DFT results

Task: estimate the r2SCAN+U shifted to the HSE06 gap result for barium calcium iron oxide (BaCaFe4O7) [Cc, no. 9].
Answer: computed onset–gap separation (E_onset − E_gap) 0.05 eV, direct optical absorption coefficient α at λ = 589 nm 0.85 per μm and η_max of an ideal 0.5 μm thick solar cell (direct transitions only) 18.6 %

Q: What does r2SCAN+U give for SrFeCr2O8 [C2/m]?
A: The Pugh's ratio B/G is 3.30, the longitudinal speed of sound is 5.26 km s⁻¹, the transverse elastic wave velocity v_t is 2.44 km s⁻¹, the average speed of sound is 2.75 km s⁻¹, the Debye temp. is 335 K and the glass limit of κ_lat is 0.94 W/m·K.

Q: What does r2SCAN+rVV10 shifted to the HSE06 gap give for KAcPo2 [R-3m, no. 166]?
A: The refractive index extrapolated to infinite wavelength is 2.53, the ion-clamped dielectric constant is 6.39, the n(589 nm) is 2.88, the static electronic birefringence is 0.145, the refractive-index anisotropy at 589 nm is 0.274 and the direct absorption onset at α = 1 μm⁻¹ is 2.59 eV.

Q: What does r2SCAN+rVV10 shifted to the HSE06 gap give for zirconium telluride (ZrTe5) [Cm, no. 8]?
A: The computed onset–gap separation (E_onset − E_gap) is 0.35 eV, the direct absorption onset at α = 10 μm⁻¹ is 1.09 eV, the direct optical absorption coefficient α at λ = 589 nm is 63 per μm and the η_max of an ideal 0.5 μm thick solar cell (direct transitions only) is 14.8 %.

Q: What does rMS-RPBEl give for HfScRu intermetallic [Pmmm, no. 47]?
A: The N(E) within ~0.4 eV of E_F is 0.784 states/eV per atom.

Q: What does r2SCAN+rVV10 give for cesium bismuth selenide (CsBiSe2) [R3m, no. 160]?
A: The hull distance is 8 meV atom⁻¹, the cohesive energy per atom is 3.10 eV/atom, the ρ is 6.19 g/cm^3 and the spin-orbit-corrected formation energy per atom is -0.840 eV/atom.

Q: What does r2SCAN give for barium chromium nitride (Ba2CrN3) [Cmce, no. 64]?
A: The number of 5p electrons per barium atom in filled states is 5.9, the E_F-referenced center of mass of the occupied Ba 5p partial DOS is -13.77 eV, the number of 3d electrons per chromium atom in filled states is 4.3, the E_F-referenced center of mass of the occupied Cr 3d partial DOS is -4.37 eV, the number of 2p electrons per nitrogen atom in filled states is 4.3 and the E_F-referenced center of mass of the occupied N 2p partial DOS is -3.76 eV.

Q: What does r2SCAN + SOC give for VCo5Pt6 [Immm]?
A: The orbital moment of V for c-axis magnetisation is -0.002 Bohr magnetons.

Task: estimate the r2SCAN result for Ag12ZnAl6 intermetallic [R-3, no. 148].
Answer: bulk resistivity times mean free path along the axis where the product is largest 16.5 ×10⁻¹⁶ Ω m²

Task: estimate the r2SCAN with HSE06 band edges result for silver tungsten oxide (Ag2W2O7) [P-1, no. 2].
Answer: p-type pinning energy E_pin(p) − E_VBM 0.52 eV and E_C − E_F at the n-type dopability limit 0.80 eV

Task: estimate the r2SCAN+rVV10 with HSE06 band edges result for Si vacancy in monoclinic SiAs [C2/m] (site 4i at 0.37 0 0.59, in the growth that favours it most) (remark: further charges may be stable).
Answer: formation energy E_f of the defect with charge +2 for a Fermi level at the top of the valence band 2.82 eV, formation energy E_f of the defect with charge +1 for a Fermi level at the top of the valence band 2.60 eV, formation energy E_f of the defect with charge 0 for a Fermi level at the top of the valence band 2.26 eV, formation energy E_f of the defect with charge -1 for a Fermi level at the top of the valence band 2.87 eV, formation energy E_f of the defect with charge -2 for a Fermi level at the top of the valence band 3.66 eV and formation energy E_f of the defect with charge -3 for a Fermi level at the top of the valence band 5.72 eV

Q: What does r2SCAN+rVV10 give for a substitutional B impurity at the Zn site in monoclinic ZnWO4 (1 in 4)?
A: The net spin magnetisation per cell is 1 Bohr magnetons and the maximum local spin moment is 0.432 Bohr magnetons.

Q: What does r2SCAN+rVV10 give for amorphous silicon oxynitride (N/(N+O) = 0.64) (remark: a learned potential made the glass)?
A: The specific heat capacity in the harmonic approximation at 500 K is 0.960 J/g·K and the specific heat capacity in the harmonic approximation at 600 K is 1.03 J/g·K.

Task: estimate the r2SCAN+rVV10 shifted to the HSE06 gap result for potassium uranium vanadium telluride (K3U2VTe6) [C2/m, no. 12].
Answer: refractive index at 589 nm normal to the ab plane 2.56, refractive index n_b at 589 nm 2.62 and RI at 589 nm (along a) 2.82

Task: estimate the r2SCAN result for cadmium zinc sulfide (CdZnS2) [P-4m2, no. 115].
Answer: one-dimensional r.m.s. amplitude of vibration of cadmium atoms at 0 K 0.045 angstrom, one-dimensional r.m.s. amplitude of vibration of zinc atoms at 0 K 0.049 angstrom and one-dimensional r.m.s. amplitude of vibration of sulfur atoms at 0 K 0.051 angstrom

Q: What does r2SCAN+rVV10 give for MnIn7As8S32 [I-4, no. 82]?
A: The ρ is 3.43 g/cm^3, the decomposition energy (negative if stable) is 102 meV atom⁻¹ and the cohesive energy per atom is 3.32 eV/atom.

Task: estimate the r2SCAN result for V4CH3 [R-3m, no. 166].
Answer: free-carrier plasma energy without interband screening 3.23 eV, lowest of the three principal unscreened plasma energies 2.62 eV, lowest plasmon frequency 13.21 eV, −ε_1/ε_2 at 633 nm 0.12, total solar absorptance of an opaque surface 38 % and VLT (10 nm film) 21 %

Q: What does r2SCAN+rVV10 give for V3Tc2MnRu2 [Fmmm]?
A: The net magnetic moment μ is 0.5 μB per atom.

Task: estimate the PET-MAD-S 1.6 (machine-learned potential) result for Mg2Cd3SeTe4 [R3m, no. 160] (+0.8% biaxial strain in the (10-10) plane).
Answer: cell volume per atom 33 Å³ per atom

Q: What does r2SCAN give for HgCo(SCN)4 [I-4, no. 82]?
A: The V_zz(Co) is 1.33 ×10²¹ V/m², the η_Q(Co) is 0.00, the magnitude of the Co quadrupole coupling constant is 13.5 MHz, the max. NQR freq. (Co) is 2.89 MHz and the η_Q(C) is 0.01.

Q: What does r2SCAN+rVV10 give for aluminum nitride (11-20) deposited on platinum (111) (remark: an idealized interface; this method failed its lab check)?
A: The frozen-ion A/C of the interface is -1.4 m²/F and the ΔEOT in the optical (ion-clamped) limit is -0.5 angstrom.

Task: estimate the PBEsol result for TaNiCo2Cu2 [Imm2].
Answer: bulk modulus B 224 GPa

Q: What does r2SCAN+rVV10 give for barium silver scandium telluride (BaAgScTe3) [P21/m, no. 11]?
A: The root-mean-square displacement of scandium atoms along a at 298 K is 0.109 angstrom, the rms displacement of Sc along the b axis at 298 K is 0.103 angstrom, the rms displacement of Sc along c at 298 K is 0.110 angstrom, the root-mean-square displacement of tellurium atoms along a at 298 K is 0.115 angstrom, the rms displacement of Te along the b axis at 298 K is 0.100 angstrom and the rms displacement of Te along c at 298 K is 0.104 angstrom.

Q: What does r2SCAN+rVV10 give for C12H24CuN10O8 [P-1, no. 2]?
A: The band gap pressure coefficient is -115 meV/GPa, the computed change in band gap per unit volumetric strain is 1.99 eV, the computed hydrostatic deformation potential of the lowest direct gap (dE/d ln V) is 2.00 eV and the bulk modulus under hydrostatic loading is 17.4 GPa.

Task: estimate the derived from AMSET without the carriers' screening of phonons (r2SCAN's bands fitted to HSE06's, with spin-orbit coupling), and from the phonons' Boltzmann equation (r2SCAN+U) result for magnesium nickel oxide (Mg6NiO8) [Fm-3m, no. 225].
Answer: figure of merit zT at 600 K and optimal electron doping, with κ_l scaled from its 300 K value 0.020

Task: estimate the r2SCAN result for the (101) surface of CaFe2P2 [I4/mmm] (ending in P over Fe).
Answer: vertical relaxation of surface phosphorus (negative towards the centre of the slab) 0.01 angstrom

Task: estimate the r2SCAN result for the (100) surface of AgF [Pm-3m] (ending in half a plane of F over Ag).
Answer: vertical relaxation of surface fluorine (negative towards the centre of the slab) -0.36 angstrom

Task: estimate the rev-vdW-DF2 result for CaIn2O4 [I4/mmm] (remark: without LO-TO splitting).
Answer: maximum zone-center phonon frequency (no LO-TO splitting) 676 1/cm

Q: What does HSE06 give for rhodium vanadium oxide (RhVO4) [Pnc2, no. 30]?
A: The K_HSE06 is 211 GPa, the elastic shear modulus μ at the HSE06 level is 89 GPa and the modulus of elasticity (HSE06) is 235 GPa.

Task: estimate the r2SCAN result for the (101) facet of HfZrAu intermetallic [I4mm, no. 107] (terminated by Hf over Zr).
Answer: work function φ 3.3 eV

Task: estimate the r2SCAN result for Tb2Fe2Si2C [C2/m, no. 12].
Answer: elastic stiffness constant C11 218 GPa, elastic stiffness constant C12 43.1 GPa, elastic stiffness constant C13 36.5 GPa, elastic stiffness constant C22 240 GPa, elastic stiffness constant C23 85.9 GPa and elastic stiffness constant C33 193 GPa

Q: What does r2SCAN+rVV10 give for gallium tin telluride (GaSn5Te6) [C2/m, no. 12]?
A: The electronic DOS at the Fermi energy is 0.32 per eV per atom.